Formula; Space group; Method; Result
SnGeSi5C3; Cm, monoclinic; GFN1-xTB (tight binding); "unit cell volume 313.9 Å³; number of formula units Z 2; volume per atom 15.70 Å³"
Sn2ZnBi2; I4/mmm; PBEsol; unit cell volume (Z = 2) 283.7 Å³
NaInH4; Cmcm, orthorhombic; PET-MAD-S 1.6+D3(BJ) (machine-learned potential); "unit cell volume 354.2 Å³; number of atoms in the cell 24"
KZr4Se8; R-3m, rhombohedral; r2SCAN; unit cell volume (hexagonal axes, Z = 3) 1227 Å³
Ti3RuCd2; P4/mmm, tetragonal; LDA; "unit cell volume (Z = 1) 97.46 Å³; volume per atom 16.24 Å³"
1T-VSe2; P-3m1; HSE06; unit cell volume (Z = 1) 70.23 Å³
Hf4O3N2; C2/m, monoclinic; PBEsol; unit cell volume (18 atoms) 214.0 Å³
MnTe; I-4m2, tetragonal; r2SCAN; "unit cell volume 125.4 Å³; number of formula units Z 2"
Mg32C15P; Im-3m; r²SCANh; "unit cell volume 1302 Å³; number of formula units Z 2"
Al7Ti8SbN16; P-1, triclinic; r2SCAN; "unit cell volume 294.4 Å³; number of atoms in the cell 32"
V6Mo; R-3, rhombohedral; HSE06; unit cell volume (hexagonal axes, 21 atoms) 280.3 Å³
V2H; I4_1/amd, tetragonal; PET-MAD-S 1.6 (machine-learned potential); "unit cell volume 228.9 Å³; number of formula units Z 8"
Cr3Se4; C2/m, monoclinic; PBEsol; "unit cell volume 260.6 Å³; number of atoms in the cell 14"
KAgSe; P4/nmm; r2SCAN; "unit cell volume (Z = 2) 156.4 Å³; volume per atom 26.06 Å³"
BeZnSnSiAs4; I-4, tetragonal; HSE06; unit cell volume (Z = 2) 352.1 Å³
YMgIn; P-62m, hexagonal; r2SCAN; "unit cell volume (Z = 3) 228.2 Å³; volume per atom 25.36 Å³"